Compound & Symmetry & Method & Result \\
\hline
Mg$_3$ZnO & Pm$\bar{3}$m & HSE06 hybrid DFT & volume of the conventional unit cell (Z = 1) 76.46 Å³ \\
TlMgGaF$_6$ & Imma & r2SCAN meta-GGA & volume of the conventional unit cell 526.3 Å³; number of formula units Z 4 \\
LiTl2PaSe4 & P2/m & r2SCAN+rVV10 & volume of the conventional unit cell 218.9 Å³; number of formula units Z 1 \\
Zr$_2$BeAl$_3$ & P6$_3$/mmc & r2SCAN meta-GGA & volume of the conventional unit cell (Z = 2) 199.0 Å³; volume per atom 16.58 Å³ \\
HfSiO4 & Cmmm & DFT-LDA & volume of the conventional unit cell 118.6 Å³; number of atoms in the cell 12 \\
TaWTi$_2$C$_4$ & R3m & r2SCAN+SOC & volume of the conventional unit cell (hexagonal axes) 250.4 Å³; number of atoms in the cell 24 \\
Zr$_2$Rh$_2$Zn & Immm & r2SCAN meta-GGA & volume of the conventional unit cell (10 atoms) 175.9 Å³ \\
Ca$_6$Pd$_2$Bi & Immm & r2SCAN meta-GGA & volume of the conventional unit cell (36 atoms) 1068 Å³ \\
Ca$_2$Ir$_3$GaGe$_4$ & P$\bar{4}$m2 & r2SCAN meta-GGA & volume of the conventional unit cell (Z = 1) 183.1 Å³ \\
alpha-AsS & - & PET-OMAD-S+D3(BJ) (machine-learned potential) & volume of the conventional unit cell (32 atoms) 670.5 Å³ \\
Li$_2$TaNbO$_6$ & Amm2 & DFT (PBE) & volume of the conventional unit cell 287.3 Å³; number of formula units Z 2 \\
Y$_4$Li$_2$InGa & R$\bar{3}$m & DFT (PBEsol) & volume of the conventional unit cell (hexagonal axes) 570.2 Å³; number of formula units Z 3 \\